Calculated properties

compound; symmetry; theory; plasma frequency [eV]; rms Fermi velocity [×10⁵ m/s]; resistivity times mean free path [×10⁻¹⁶ Ω m²]; lowest plasma frequency [eV]; highest plasma frequency [eV]; resistivity times mean free path along best axis [×10⁻¹⁶ Ω m²]
LaMg₁₆Al₁₂; R3m, #160; DFT-r2SCAN; 3.55; 5.65; 24.7; 3.49; 3.64; 23.8
HfAgB; Cmcm; DFT-r2SCAN; 4.22; 6.10; 17.6; 2.19; 5.27; 10.9